Computed values

| crystal | symmetry | case | method | remark | conduction-band effective mass [m0] | expt. |
|---|---|---|---|---|---|---|
| rhombohedral Br8CsRbV2 | R-3 | - | r²SCAN+U+rVV10 | - | 17.00 | - |
| CdC10N2H8I2 | Cmmm | - | r²SCAN+rVV10 | - | 4.70 | - |
| SrBi2S4 | Pnma | - | r²SCAN+rVV10 | - | 0.75 | - |
| Cu2HgSiS4 | I-42m | at 4 GPa | hybrid DFT (HSE06) | - | 0.23 | - |
| tetragonal GaIn3Sb4 | I-42m | - | r²SCAN+rVV10 | - | 0.02 | - |
| Ba3GeO | Imma | - | r²SCAN+rVV10 | - | 0.35 | - |
| NaClF | I4/mmm | - | DFT (r2SCAN) | - | 1.10 | - |
| tetragonal PbS | I4/mmm | - | r²SCAN+rVV10 | - | 0.29 | PbS (halite, Fm-3m): electron mass = 0.16 m_e (density-of-states) |
| monoclinic CaCeSe4Tl2 | P2/m | - | r²SCAN+rVV10 | - | 22.00 | - |
| orthorhombic Hf2N2Te | Immm | - | TPSS | doubtful | 0.35 | - |
| C10H10O4 | P-1 | - | r²SCAN+rVV10 | - | 4.30 | - |
| orthorhombic AsO5Ta | Pnma | - | DFT (r2SCAN) | - | 0.94 | - |